1. rhombohedral Np2C (R-3m, no. 166), NM calculation: r2SCAN+rVV10 ρ 17.76 g/cm^3, cohesive energy (E_coh) 5.78 eV per atom, electronic DOS g(EF) 1.218 per eV per atom
2. orthorhombic Ru2ScB3 (Cmcm, no. 63): PBE ρ 7.28 g/cm^3, E_hull (compound itself excluded from the hull) -15 meV atom⁻¹, cohesive energy (E_coh) 6.69 eV per atom, electronic DOS g(EF) 0.33 per eV per atom
3. triclinic Al2BaTeI6 (P-1, no. 2): r2SCAN+rVV10 ρ 4.39 g/cm^3, E_hull (compound itself excluded from the hull) 19 meV atom⁻¹, cohesive energy (E_coh) 3.20 eV per atom
4. P2I7O6Cl5 (P1): r2SCAN+D4 ρ 3.36 g/cm^3, E_hull (compound itself excluded from the hull) 72 meV atom⁻¹
5. Sr2(HSO4)2(SO4) (C2/c): r2SCAN+rVV10 ρ 3.27 g/cm^3, E_hull (compound itself excluded from the hull) 32 meV atom⁻¹, cohesive energy (E_coh) 4.73 eV per atom
6. orthorhombic Ga8Mo3Pa3 (Immm, no. 71): r²SCAN ρ 9.97 g/cm^3, cohesive energy (E_coh) 4.50 eV per atom, electronic DOS g(EF) 0.642 per eV per atom
7. α-uranyl hydroxide: r2SCAN+rVV10 ρ 6.87 g/cm^3, E_hull (compound itself excluded from the hull) -8 meV atom⁻¹, cohesive energy (E_coh) 5.47 eV per atom [measured: density 6.73 g/cm³ (α)]
8. monoclinic LaLiCs2I6 (P2_1/c, no. 14): r2SCAN+rVV10 ρ 4.45 g/cm^3, E_hull (compound itself excluded from the hull) 6 meV atom⁻¹, cohesive energy (E_coh) 3.32 eV per atom [measured: LaLiCs2I6 (elpasolite, Fm-3m): density 4.3 g/cm³ (approximate value, Ce-doped)]
9. triclinic YLa3I2O12Cl2 (P1, no. 1): r²SCAN ρ 5.34 g/cm^3, E_hull (compound itself excluded from the hull) 45 meV atom⁻¹, cohesive energy (E_coh) 4.90 eV per atom
10. rhombohedral Fe3Li5S7 (R3, no. 146): r2SCAN+rVV10 ρ 2.49 g/cm^3, E_hull (compound itself excluded from the hull) 56 meV atom⁻¹, cohesive energy (E_coh) 3.94 eV per atom
11. orthorhombic ordered TiNBr0.5Cl0.5 (Pmm2, no. 25): r2SCAN+D3 ρ 3.81 g/cm^3, E_hull (compound itself excluded from the hull) 2 meV atom⁻¹
12. cubic TiRhTe (F-43m, no. 216): PBE ρ 7.76 g/cm^3, E_hull (compound itself excluded from the hull) 176 meV atom⁻¹, cohesive energy (E_coh) 5.02 eV per atom, electronic DOS g(EF) 0.94 per eV per atom
13. cubic MgCs2GeF6 (Fm-3m, no. 225): r2SCAN+rVV10 ρ 4.93 g/cm^3, E_hull (compound itself excluded from the hull) 138 meV atom⁻¹, cohesive energy (E_coh) 4.29 eV per atom
14. cubic InAcNa2 (Fm-3m, no. 225): r²SCAN ρ 5.39 g/cm^3, cohesive energy (E_coh) 2.11 eV per atom, electronic DOS g(EF) 0.233 per eV per atom
15. monoclinic ordered Rb0.5Li0.5BO2 (P2_1, no. 4): r²SCAN ρ 2.88 g/cm^3, E_hull (compound itself excluded from the hull) 52 meV atom⁻¹, cohesive energy (E_coh) 5.71 eV per atom
16. monoclinic CuAgRbF5 (C2/c, no. 15): r2SCAN+rVV10 ρ 4.92 g/cm^3, E_hull (compound itself excluded from the hull) 39 meV atom⁻¹, cohesive energy (E_coh) 3.57 eV per atom, electronic DOS g(EF) 0.15 per eV per atom
17. CsPbBiS3 (P3m1): r2SCAN+rVV10 ρ 6.16 g/cm^3, E_hull (compound itself excluded from the hull) 4 meV atom⁻¹, cohesive energy (E_coh) 3.45 eV per atom
18. ReRu2B3 (I41md): r²SCAN ρ 11.35 g/cm^3, E_hull (compound itself excluded from the hull) 57 meV atom⁻¹, cohesive energy (E_coh) 6.76 eV per atom, electronic DOS g(EF) 0.35 per eV per atom
19. tetragonal ZnCuPtPd (I4/mmm, no. 139): r2SCAN+rVV10 ρ 13.31 g/cm^3, electronic DOS g(EF) 0.21 per eV per atom
20. trigonal Bi4Te3 (P-3m1, no. 164): r2SCAN+rVV10 ρ 7.95 g/cm^3, E_hull (compound itself excluded from the hull) 30 meV atom⁻¹, cohesive energy (E_coh) 2.70 eV per atom, electronic DOS g(EF) 0.00 per eV per atom [measured: Bi4Te3 (pilsenite, R-3m): density 8.45 g/cm³]
21. cubic ZrTlRbCl6 (F-43m, no. 216): r²SCAN ρ 3.79 g/cm^3, E_hull (compound itself excluded from the hull) 3 meV atom⁻¹, cohesive energy (E_coh) 3.84 eV per atom
22. monoclinic Ta3Sc2C5 (C2/m, no. 12): PBE ρ 9.98 g/cm^3, cohesive energy (E_coh) 7.90 eV per atom, electronic DOS g(EF) 0.20 per eV per atom
23. orthorhombic AlMgLa (Imma, no. 74): r²SCAN ρ 4.24 g/cm^3, cohesive energy (E_coh) 3.43 eV per atom, electronic DOS g(EF) 0.48 per eV per atom
24. monoclinic Ta2Hf3Fe2O13 (Cm, no. 8): PBE ρ 7.42 g/cm^3, E_hull (compound itself excluded from the hull) 73 meV atom⁻¹, cohesive energy (E_coh) 7.00 eV per atom